{"compound": "Cu5Se3", "space_group": "P42/mnm, #136", "method": "PET-MAD, harmonic, on a structure that the potential relaxed and DFT didn't", "ratio of the lowest phonon gap's upper edge to its lower (1 if there is no gap) by a learned potential": 1, "zero-point energy by a learned potential [meV per atom]": 24.4, "vibrational entropy at 298 K by a learned potential [J/(mol K)]": 313.6}
{"compound": "In2N4SiZn", "space_group": "Pc, #7", "method": "PET-MAD, harmonic, on a structure that the potential relaxed and DFT didn't", "ratio of the lowest phonon gap's upper edge to its lower (1 if there is no gap) by a learned potential": 1.45, "zero-point energy by a learned potential [meV per atom]": 76.4, "vibrational entropy at 298 K by a learned potential [J/(mol K)]": 144.0}
{"compound": "Al3Zr5", "space_group": "P-3m1, #164", "method": "a learned potential, harmonic, on a structure that the potential relaxed and DFT didn't", "ratio of the lowest phonon gap's upper edge to its lower (1 if there is no gap) by a learned potential": 1.03, "zero-point energy by a learned potential [meV per atom]": 35.1, "vibrational entropy at 298 K by a learned potential [J/(mol K)]": 245.6}
{"compound": "AuCuGe", "space_group": "I-4m2, #119", "method": "PET-MAD, harmonic, on a structure that the potential relaxed and DFT didn't", "ratio of the lowest phonon gap's upper edge to its lower (1 if there is no gap) by a learned potential": 1, "zero-point energy by a learned potential [meV per atom]": 24.6, "vibrational entropy at 298 K by a learned potential [J/(mol K)]": 121.2}
{"compound": "NbSbO4", "space_group": "Cc", "method": "a learned potential, harmonic, on a structure that the potential relaxed and DFT didn't", "ratio of the lowest phonon gap's upper edge to its lower (1 if there is no gap) by a learned potential": 1.02, "zero-point energy by a learned potential [meV per atom]": 67.5, "vibrational entropy at 298 K by a learned potential [J/(mol K)]": 124.2}
{"compound": "B7Na3O12", "space_group": "F-43c, #219", "method": "a learned potential, harmonic, on a structure that the potential relaxed and DFT didn't", "ratio of the lowest phonon gap's upper edge to its lower (1 if there is no gap) by a learned potential": 1.04, "zero-point energy by a learned potential [meV per atom]": 118.4, "vibrational entropy at 298 K by a learned potential [J/(mol K)]": 275}
{"compound": "Cu2RhSc", "space_group": "P3, #143", "method": "PET-MAD, harmonic, on a structure that the potential relaxed and DFT didn't", "ratio of the lowest phonon gap's upper edge to its lower (1 if there is no gap) by a learned potential": 1, "zero-point energy by a learned potential [meV per atom]": 31.4, "vibrational entropy at 298 K by a learned potential [J/(mol K)]": 129.6}
{"compound": "N3NiTi2V2", "space_group": "Cmcm, #63", "method": "PET-OMat, harmonic, on a structure that the potential relaxed and DFT didn't", "ratio of the lowest phonon gap's upper edge to its lower (1 if there is no gap) by a learned potential": 1.4, "zero-point energy by a learned potential [meV per atom]": 65.0, "vibrational entropy at 298 K by a learned potential [J/(mol K)]": 152.8}
{"compound": "Ge3La2V2", "space_group": "Pm, #6", "method": "PET-OMat, harmonic, on a structure that the potential relaxed and DFT didn't", "ratio of the lowest phonon gap's upper edge to its lower (1 if there is no gap) by a learned potential": 1, "zero-point energy by a learned potential [meV per atom]": 27.3, "vibrational entropy at 298 K by a learned potential [J/(mol K)]": 256.2}
{"compound": "BiFMg2Se3", "space_group": "P21/c, #14", "method": "PET-MAD, harmonic, on a structure that the potential relaxed and DFT didn't", "ratio of the lowest phonon gap's upper edge to its lower (1 if there is no gap) by a learned potential": 1, "zero-point energy by a learned potential [meV per atom]": 30.1, "vibrational entropy at 298 K by a learned potential [J/(mol K)]": 252.7}
{"compound": "AuO56P16Si7", "space_group": "P-1, #2", "method": "a learned potential, harmonic, on a structure that the potential relaxed and DFT didn't", "ratio of the lowest phonon gap's upper edge to its lower (1 if there is no gap) by a learned potential": 1.25, "zero-point energy by a learned potential [meV per atom]": 109.4, "vibrational entropy at 298 K by a learned potential [J/(mol K)]": 952}
{"compound": "Ga2Ir", "space_group": "Fm-3m, #225", "method": "a learned potential, harmonic, on a structure that the potential relaxed and DFT didn't", "ratio of the lowest phonon gap's upper edge to its lower (1 if there is no gap) by a learned potential": 1, "zero-point energy by a learned potential [meV per atom]": 26.3, "vibrational entropy at 298 K by a learned potential [J/(mol K)]": 114.6}
{"compound": "BBeHf2Os", "space_group": "Pmc21, #26", "method": "a learned potential, harmonic, on a structure that the potential relaxed and DFT didn't", "ratio of the lowest phonon gap's upper edge to its lower (1 if there is no gap) by a learned potential": 2.11, "zero-point energy by a learned potential [meV per atom]": 55.7, "vibrational entropy at 298 K by a learned potential [J/(mol K)]": 121.5}
{"compound": "ordered Hf0.25Ti0.75", "space_group": "P6/mmm, #191", "method": "a learned potential, harmonic, on a structure that the potential relaxed and DFT didn't", "ratio of the lowest phonon gap's upper edge to its lower (1 if there is no gap) by a learned potential": 1, "zero-point energy by a learned potential [meV per atom]": 32.4, "vibrational entropy at 298 K by a learned potential [J/(mol K)]": 32.1}
{"compound": "As5MoTi2", "space_group": "C2/m, #12", "method": "PET-MAD, harmonic, on a structure that the potential relaxed and DFT didn't", "ratio of the lowest phonon gap's upper edge to its lower (1 if there is no gap) by a learned potential": 1, "zero-point energy by a learned potential [meV per atom]": 33.5, "vibrational entropy at 298 K by a learned potential [J/(mol K)]": 248.0}
{"compound": "Ga2ORuS2", "space_group": "Pc, #7", "method": "PET-MAD, harmonic, on a structure that the potential relaxed and DFT didn't", "ratio of the lowest phonon gap's upper edge to its lower (1 if there is no gap) by a learned potential": 1.14, "zero-point energy by a learned potential [meV per atom]": 47.2, "vibrational entropy at 298 K by a learned potential [J/(mol K)]": 159.6}
{"compound": "TiCo2Be", "space_group": "Fm-3m", "method": "a learned potential, harmonic, on a structure that the potential relaxed and DFT didn't", "ratio of the lowest phonon gap's upper edge to its lower (1 if there is no gap) by a learned potential": 1.04, "zero-point energy by a learned potential [meV per atom]": 53.6, "vibrational entropy at 298 K by a learned potential [J/(mol K)]": 82.4}
{"compound": "Ge4Mo8Sc9Si12Ta3", "space_group": "Pm, #6", "system": "element: Ge", "method": "a learned potential, harmonic, on a structure that the potential relaxed and DFT didn't", "ratio of the lowest phonon gap's upper edge to its lower (1 if there is no gap) by a learned potential": 1.03, "zero-point energy by a learned potential [meV per atom]": 46.0, "vibrational entropy at 298 K by a learned potential [J/(mol K)]": 868, "mean frequency of Ge's vibrations by a learned potential [cm⁻¹]": 218, "root-mean-square displacement of Ge along one axis at 298 K by a learned potential [Å]": 0.060}
{"compound": "Hf4S5", "space_group": "Cm, #8", "method": "PET-MAD, harmonic, on a structure that the potential relaxed and DFT didn't", "ratio of the lowest phonon gap's upper edge to its lower (1 if there is no gap) by a learned potential": 1.62, "zero-point energy by a learned potential [meV per atom]": 41.3, "vibrational entropy at 298 K by a learned potential [J/(mol K)]": 252.0}
{"compound": "CaHfO", "space_group": "Pmmn, #59", "method": "PET-MAD, harmonic, on a structure that the potential relaxed and DFT didn't", "ratio of the lowest phonon gap's upper edge to its lower (1 if there is no gap) by a learned potential": 1, "zero-point energy by a learned potential [meV per atom]": 41.8, "vibrational entropy at 298 K by a learned potential [J/(mol K)]": 85.8}
{"compound": "La2Mg2Te5", "space_group": "P-4m2, #115", "method": "PET-MAD, harmonic, on a structure that the potential relaxed and DFT didn't", "ratio of the lowest phonon gap's upper edge to its lower (1 if there is no gap) by a learned potential": 1.53, "zero-point energy by a learned potential [meV per atom]": 22.6, "vibrational entropy at 298 K by a learned potential [J/(mol K)]": 390.6}
{"compound": "Be2Cu2GeO5", "space_group": "Ibam, #72", "method": "PET-MAD, harmonic, on a structure that the potential relaxed and DFT didn't", "ratio of the lowest phonon gap's upper edge to its lower (1 if there is no gap) by a learned potential": 1, "zero-point energy by a learned potential [meV per atom]": 84.5, "vibrational entropy at 298 K by a learned potential [J/(mol K)]": 165}
{"compound": "HfSiY2", "space_group": "Pbcm, #57", "method": "PET-OMat, harmonic, on a structure that the potential relaxed and DFT didn't", "ratio of the lowest phonon gap's upper edge to its lower (1 if there is no gap) by a learned potential": 1.3, "zero-point energy by a learned potential [meV per atom]": 26.4, "vibrational entropy at 298 K by a learned potential [J/(mol K)]": 151.6}
{"compound": "La2O7Pb2", "space_group": "Fd-3m, #227", "method": "a learned potential, harmonic, on a structure that the potential relaxed and DFT didn't", "ratio of the lowest phonon gap's upper edge to its lower (1 if there is no gap) by a learned potential": 1.03, "zero-point energy by a learned potential [meV per atom]": 55.0, "vibrational entropy at 298 K by a learned potential [J/(mol K)]": 256}